With r²SCAN, we obtain for CaCu2Se2 (C2/m) a unit-cell volume (10 atoms) of 195.1 Å³.

Calculations on Au (Fm-3m) with RPBE yield a unit-cell volume of 75.53 Å³ and a number of atoms in the cell of 4.

Calculations on NbS2 (R-3m) with HSE06+D3(BJ) yield a unit-cell volume (hexagonal axes) of 165.4 Å³ and a number of formula units Z of 3.

With HSE, we obtain for wadeite-type K2TiSi3O9 a unit-cell volume of 399.0 Å³ and a number of atoms in the cell of 30.

With GGA-PBEsol, we obtain for monoclinic nickel diphosphide a unit-cell volume (12 atoms) of 171.1 Å³ and a volume per atom of 14.26 Å³.

Calculations on CaEuPBr (P2/m) with GGA-PBEsol yield a unit-cell volume of 211.9 Å³ and a number of atoms in the cell of 8.

Calculations on Ge5C3 (P3m1) with LDA yield a unit-cell volume of 117.6 Å³ and a number of atoms in the cell of 8.

With r2SCAN+rVV10, we obtain for YCuMgTe3 (P21/m) a unit-cell volume (Z = 2) of 317.8 Å³ and a volume per atom of 26.48 Å³.

Calculations on NbSi15B8P8 (C2) with r²SCAN yield a unit-cell volume (64 atoms) of 986.2 Å³ and a volume per atom of 15.41 Å³.

With r2SCAN+rVV10, we obtain for Tl4Ce3S8 (R-3m) a unit-cell volume (hexagonal axes, Z = 3) of 1373 Å³.

With r²SCAN, we obtain for Sr2MnO3 (Immm) a unit-cell volume (12 atoms) of 176.6 Å³.

With r²SCAN, we obtain for body-centered cubic elemental tantalum a unit-cell volume of 36.25 Å³ and a number of atoms in the cell of 2.

Calculations on ErCoB4 (Pbam) with r²SCAN yield a unit-cell volume of 221.5 Å³, a number of formula units Z of 4 and a volume per atom of 9.230 Å³.

With r²SCAN, we obtain for Y2Sc5Ir3 (Cmc21) a unit-cell volume (Z = 4) of 855.2 Å³ and a volume per atom of 21.38 Å³.

Calculations on Rb2PdSe2 (Immm) with GGA-PBEsol yield a unit-cell volume of 286.2 Å³, a number of formula units Z of 2 and a volume per atom of 28.62 Å³.

Calculations on CuAuAl2Se4 (I-4) with PET-OMAD-S (machine-learned potential) yield a unit-cell volume of 360.5 Å³, a number of atoms in the cell of 16 and a volume per atom of 22.53 Å³.

Calculations on Ca2GaSi (Amm2) with MACE-MPA-0 (machine-learned potential) yield a unit-cell volume of 200.7 Å³, a number of formula units Z of 2 and a volume per atom of 25.09 Å³.

Calculations on CaBe2N2 (P-3m1) with r²SCAN yield a unit-cell volume of 45.50 Å³, a number of atoms in the cell of 5 and a volume per atom of 9.100 Å³.

With PET-OMat-S (machine-learned potential), we obtain for α-plumbic oxide (Pbcn) a unit-cell volume (12 atoms) of 172.7 Å³.

Calculations on V4Cr2C3As3 (C2/c) with r²SCAN yield a unit-cell volume of 564.0 Å³, a number of atoms in the cell of 48 and a volume per atom of 11.75 Å³.

With r2SCAN+D3(BJ), we obtain for Pt3TeSe5 (R3) a unit-cell volume (hexagonal axes) of 581.8 Å³ and a number of formula units Z of 3.

Calculations on PbNi2O3 (Cmmm) with LDA (remark: doubtful) yield a unit-cell volume of 154.7 Å³ and a number of formula units Z of 2.

Calculations on TaTiN2 (Imm2) with MACE-MPA-0 (machine-learned potential) yield a unit-cell volume of 165.5 Å³ and a number of formula units Z of 4.

Calculations on CaPdPtSi2 (I4mm) with r²SCAN yield a unit-cell volume (10 atoms) of 180.0 Å³.